At the MACE-MPA-0 (machine-learned potential) level, In2Te (space group R-3m) shows a cell volume (hexagonal axes) of 592.4 Å³ and a number of atoms in the cell of 18. At the r²SCAN+rVV10 level, WSeBr4 (space group I4) shows a conventional cell volume of 375.2 Å³ and a number of formula units Z of 2. According to PET-OMat-S (machine-learned potential), AuIrNi₂ (space group Pmmm, #47) has a cell volume of 54.15 Å³ and a number of atoms in the cell of 4. At the MACE-MPA-0 (machine-learned potential) level, InO₆Sc₃ (space group R3, #146) shows a unit-cell volume (hexagonal axes, 30 atoms) of 369.3 Å³. According to GFN1-xTB (tight binding), Al₂As₄Ga₃P (space group R3m, #160) has a unit cell volume (hexagonal axes, 30 atoms) of 683.4 Å³ and a volume per atom of 22.78 Å³. At the PBEsol level, K₂Rh₂S₃Se (space group Cm, #8) shows a volume of the unit cell (16 atoms) of 326.7 Å³. According to r2SCAN, TiFeAl2 (space group I4/mmm) has a volume of the conventional unit cell (8 atoms) of 113.7 Å³. At the PBEsol level, Ga₂NP (space group P-4m2, #115) shows a unit cell volume of 61.48 Å³, a number of atoms in the cell of 4 and a volume per atom of 15.37 Å³. At the r2SCAN level, Pb2TiRuO6 (space group P4/mmm) shows a unit-cell volume of 123.2 Å³ and a number of formula units Z of 1. According to PBE, AsCa₆NSb₂ (space group Fm-3m, #225) has a cell volume V (Z = 4) of 1098 Å³. According to r2SCAN, PdRu₇ (space group Im-3m, #229) has a unit-cell volume of 224.8 Å³ and a number of atoms in the cell of 16. At the r²SCANh level, KNSn (space group P6₃mc, #186) shows a volume of the conventional unit cell (Z = 2) of 121.8 Å³. According to r²SCAN+rVV10, SeSi (space group Cmc2₁, #36) has a conventional cell volume (Z = 4) of 195.2 Å³. At the r2SCAN level, Li₂MgS₄Sn (space group P2₁/c, #14) shows a unit cell volume of 737.0 Å³ and a number of formula units Z of 4. According to PBEsol, Mo₄Ta₂Ti₅W (space group I4/mmm, #139) has a cell volume V of 381.2 Å³ and a number of formula units Z of 2. According to r2SCAN, AsBeGeP (space group Cc, #9) has a unit cell volume of 297.3 Å³ and a number of atoms in the cell of 16.